compound; symmetry; theory; result
monoclinic Ca8AgSn2; C2/m; DFT (r2SCAN); "field gradient Vzz (Ag) 2.36 ×10²¹ V/m²; field gradient's asymmetry (Ag) 0.97; field gradient Vzz (Sn) 4.72 ×10²¹ V/m²; field gradient's asymmetry (Sn) 0.99"
BaAlRuO6; P312; DFT (r2SCAN); "field gradient Vzz (Ba) -1.71 ×10²¹ V/m²; field gradient's asymmetry (Ba) 0.06; quadrupole coupling size (Ba) 9.79 MHz; highest NQR line (Ba) 4.90 MHz; field gradient Vzz (Al) -0.38 ×10²¹ V/m²; field gradient's asymmetry (Al) 0.10"